Task: estimate the SCAN result for beryllium phosphide (#113).
Answer: E_form -0.35 eV/atom